DFT results

With PBEsol+DMFT at 600 K with a fixed double counting, we obtain for V3Zn2N [P4132, no. 213] (double counting: fixed, bands: pbesol, kelvin: 600) a relative DMFT spectral weight of the magnetic ions at the poorer gap edge (taken as 0 for no gap or a gap set by a wide band) of 0.00 % and an electronic heat capacity coefficient by DMFT of 6 mJ/(mol K²).
Calculations on Ti5GaSb2 [I4/mcm, no. 140] with PBEsol+DMFT at 600 K with a fixed double counting yield a relative DMFT spectral weight of the magnetic ions at the poorer gap edge (taken as 0 for no gap or a gap set by a wide band) of 0.00 % and an electronic heat capacity coefficient by DMFT of 16.16 mJ/(mol K²).
Calculations on FeTiN [P4/nmm, no. 129] (double counting: fixed, bands: r2scan, kelvin: 600) with r2SCAN+DMFT at 600 K with a fixed double counting yield a relative DMFT spectral weight of the magnetic ions at the poorer gap edge (taken as 0 for no gap or a gap set by a wide band) of 0.00 % and an electronic heat capacity coefficient by DMFT of 61.2 mJ/(mol K²).
With r2SCAN+DMFT at 600 K with a fixed double counting, we obtain for L10 NiPt [P4/mmm] (double counting: fixed, bands: r2scan, kelvin: 600) a relative DMFT spectral weight of the magnetic ions at the poorer gap edge (taken as 0 for no gap or a gap set by a wide band) of 0.00 % and an electronic heat capacity coefficient by DMFT of 9.0 mJ/(mol K²). As measured, Pt0.5Ni0.5 (alloy, disordered fcc, Fm-3m) has a Sommerfeld coefficient of 12.81 mJ/(mol K²) (polycrystal, disordered, low-temperature specific heat).
Calculations on MgTiRh [P4/nmm, no. 129] with r2SCAN+DMFT at 600 K with a fixed double counting yield a relative DMFT spectral weight of the magnetic ions at the poorer gap edge (taken as 0 for no gap or a gap set by a wide band) of 0.00 % and an electronic heat capacity coefficient by DMFT of 4.32 mJ/(mol K²).
With r2SCAN+DMFT at 600 K with a fixed double counting, we obtain for Zr2Cr3Ni [Cmcm, no. 63] (double counting: fixed, bands: r2scan, kelvin: 600) a relative DMFT spectral weight of the magnetic ions at the poorer gap edge (taken as 0 for no gap or a gap set by a wide band) of 0.00 % and an electronic heat capacity coefficient by DMFT of 21.6 mJ/(mol K²).
With PBEsol+DMFT at 600 K with a fixed double counting, we obtain for Zr2CoGe2 [C2/m, no. 12] a relative DMFT spectral weight of the magnetic ions at the poorer gap edge (taken as 0 for no gap or a gap set by a wide band) of 0.00 % and an electronic heat capacity coefficient by DMFT of 9.65 mJ/(mol K²).
Calculations on nickelskutterudite (NiAs3) [Im-3, no. 204] with PBEsol+DMFT at 600 K with a fixed double counting yield a relative DMFT spectral weight of the magnetic ions at the poorer gap edge (taken as 0 for no gap or a gap set by a wide band) of 0.00 % and an electronic heat capacity coefficient by DMFT of 6.8 mJ/(mol K²).
With r2SCAN+DMFT at 600 K with a fixed double counting, we obtain for BaCo2Ge2 [I4/mmm, no. 139] a relative DMFT spectral weight of the magnetic ions at the poorer gap edge (taken as 0 for no gap or a gap set by a wide band) of 0.00 % and an electronic heat capacity coefficient by DMFT of 10.05 mJ/(mol K²).
With r2SCAN+DMFT at 600 K with a fixed double counting, we obtain for FeBe2 [Fd-3m, no. 227] (double counting: fixed, bands: r2scan, kelvin: 600) a relative DMFT spectral weight of the magnetic ions at the poorer gap edge (taken as 0 for no gap or a gap set by a wide band) of 0.00 % and an electronic heat capacity coefficient by DMFT of 18.6 mJ/(mol K²). Measurements on FeBe2 (P63/mmc) find a Sommerfeld coefficient of 4.32 mJ/(mol K²).
Calculations on Zr2Ti2C3 [C2/m, no. 12] with r2SCAN+DMFT at 600 K with a fixed double counting yield a relative DMFT spectral weight of the magnetic ions at the poorer gap edge (taken as 0 for no gap or a gap set by a wide band) of 0.00 % and an electronic heat capacity coefficient by DMFT of 6.65 mJ/(mol K²).
With PBEsol+DMFT at 600 K with a fixed double counting, we obtain for Sc3Co2 [R-3, no. 148] (double counting: fixed, bands: pbesol, kelvin: 600) a relative DMFT spectral weight of the magnetic ions at the poorer gap edge (taken as 0 for no gap or a gap set by a wide band) of 0.00 % and an electronic heat capacity coefficient by DMFT of 9.20 mJ/(mol K²).
With PBEsol+DMFT at 600 K, we obtain for Cu6MgO8 [Fm-3m, no. 225] a relative DMFT spectral weight of the magnetic ions at the poorer gap edge (taken as 0 for no gap or a gap set by a wide band) of 0.00 % and an electronic heat capacity coefficient by DMFT of 43.2 mJ/(mol K²).
Calculations on ScZr8Co9Ni3Sn9 [P31m] (double counting: fixed, bands: r2scan, kelvin: 600) with r2SCAN+DMFT at 600 K with a fixed double counting yield a relative DMFT spectral weight of the magnetic ions at the poorer gap edge (taken as 0 for no gap or a gap set by a wide band) of 0.00 % and an electronic heat capacity coefficient by DMFT of 153 mJ/(mol K²).
With PBEsol+DMFT at 600 K with a fixed double counting, we obtain for Zr4Ti3 [P-6, no. 174] (double counting: fixed, bands: pbesol, kelvin: 600) a relative DMFT spectral weight of the magnetic ions at the poorer gap edge (taken as 0 for no gap or a gap set by a wide band) of 0.00 % and an electronic heat capacity coefficient by DMFT of 21.28 mJ/(mol K²).
Calculations on Ti4Mn3Ga [Im-3m, no. 229] (double counting: fixed, bands: pbesol, kelvin: 600) with PBEsol+DMFT at 600 K with a fixed double counting yield a relative DMFT spectral weight of the magnetic ions at the poorer gap edge (taken as 0 for no gap or a gap set by a wide band) of 0.00 % and an electronic heat capacity coefficient by DMFT of 26.4 mJ/(mol K²).